bilayer AgTe by r2SCAN+rVV10 → out-of-plane interlayer force constant per unit area 50.5 GPa/nm, shear stiffness per unit area 20.4 GPa/nm, interlayer distance between facing atomic planes 3.03 Å
bilayer SiAs2 by r2SCAN+rVV10 (remark: this method failed a lab check: normal stiffness) → out-of-plane interlayer force constant per unit area 46.6 GPa/nm
bilayer AlSe by r2SCAN+rVV10 → out-of-plane interlayer force constant per unit area 39.6 GPa/nm, shear stiffness per unit area 10.2 GPa/nm, interlayer distance between facing atomic planes 3.37 Å
bilayer Nb2PdTe6 by r2SCAN+rVV10 → out-of-plane interlayer force constant per unit area 55.0 GPa/nm, shear stiffness per unit area 22.0 GPa/nm, interlayer distance between facing atomic planes 2.60 Å